DFT results

ScTe4Ti2 in C2/m, #12 was studied in r²SCAN+rVV10, where its states at Fermi level with spin-orbit coupling equals 0.41 per eV per atom.
A neutral Pd vacancy (V(Pd)) in In3Pd2PtY3 in P31m, #157 (27-atom cell) was studied in HSE06, where its density of states within about 0.4 eV of the Fermi level equals 0.557 states/eV per atom.